{"compound": "CaCl2-type VO2", "space_group": "Pnnm", "method": "PBEsol", "volume of the unit cell [Å³]": 57.84, "number of formula units Z": 2, "volume per atom [Å³]": 9.640}
{"compound": "germanium nitride", "space_group": "No. 220", "method": "PET-OMAD-S+D3(BJ) (machine-learned potential)", "volume of the unit cell [Å³]": 310.9, "number of formula units Z": 4}